Calculated properties

[RPBE] UHf3C4 (space group Cmmm), (021) surface: RPBE molecular adsorption energy of N2 = -0.13 eV